Computed values

[DFT-r2SCAN] CeMnCo4 [F-43m]: crystallographic density Dx = 8.50 g/cm3, energy relative to the most stable decomposition products = 82 meV per atom, E_coh per atom = 4.41 eV per atom, density of states at the Fermi level = 1.56 per eV per atom
[DFT-r2SCAN] monoclinic K2CaIBr3 [No. 8]: d_min(I–first shell) = 3.110 Å, maximum distance from I to its first-shell neighbors = 3.110 Å